Computed values

Within r2SCAN meta-GGA, ZrNiIrZn [I-4m2] is found to have a resistivity–mean free path product along the worst axis of 50.2 ×10⁻¹⁶ Ω m².